compound	space group	system	method	lowest zone-center optical phonon frequency (negative if imaginary) [cm⁻¹]
Cu3Au2	I4/mmm	at 6 GPa	PBEsol	89.63